{"compound": "C24H46Cl2P2Pt", "space_group": "P-1", "method": "HSE06", "calculated energy gap [eV]": 4.57}
{"compound": "MoCr47C48", "space_group": "P-62m", "method": "r²SCAN", "volume per atom [Å^3/atom]": 8.2}
{"compound": "ScHfVMo3C6", "space_group": "P-6c2", "method": "r²SCAN", "total magnetic moment per atom [Bohr magnetons per atom]": 0.00}
{"compound": "BeCd3Te4", "space_group": "I-42m", "method": "LAK", "formation energy per atom [eV/atom]": -0.54}
{"compound": "SrZn2As2", "space_group": "P-3m1", "system": "vacant strontium site, in the growth regime where the defect forms most readily", "method": "r2SCAN with HSE06 band edges", "formation energy at the VBM for charge state 0 [eV]": 1.13, "formation energy at the VBM for charge state -1 [eV]": 1.15, "formation energy at the VBM for charge state -2 [eV]": 1.21}
{"compound": "Fm-3m Co2MnGe(100) on P4/nmm LaSF(001)", "method": "r2SCAN+rVV10 with HSE06 band edges", "remark": "this method failed a lab check: a barrier's change between two metals on one substrate", "φ_Bn [eV]": -0.08, "φ_Bp [eV]": 2.43}
{"compound": "TaNb3", "space_group": "P4/nmm", "system": "on the lattice of TaW3", "method": "r2SCAN+rVV10+SOC", "mean density of states in a window of roughly ±0.2 eV centred on E_F [states/eV per atom]": 1.289}
{"compound": "V3OsN", "space_group": "Pm-3m", "method": "r²SCAN", "density ρ [g cm⁻³]": 10.02, "formation energy with respect to competing phases [meV/atom]": 173, "cohesion energy [eV/atom]": 6.02, "density of states at the Fermi level [per eV per atom]": 0.68}
{"compound": "BaGaAlSe4", "space_group": "P4/nbm", "system": "300 K", "method": "r2SCAN+rVV10", "κ-weighted median phonon group velocity for transport along the least conductive direction [km/s]": 1.2, "median lifetime of heat-carrying phonons along the direction of lowest thermal conductivity [ps]": 16}
{"compound": "ScGa(BO3)2", "space_group": "R-3", "method": "r2SCAN, of the electrons alone, at long wavelengths", "birefringence": 0.083, "optical refractive index": 1.889}
{"compound": "AcBiOSe2", "space_group": "P4/nmm", "method": "r2SCAN shifted to the HSE06 gap+SOC", "real part of the refractive index at 589 nm with the electric field perpendicular to c": 3.07, "RI at 589 nm (along c)": 3.12}
{"compound": "Pd4Te", "space_group": "P-421c", "method": "r²SCAN", "ρλ figure of merit along the worst transport axis [×10⁻¹⁶ Ω m²]": 33.3}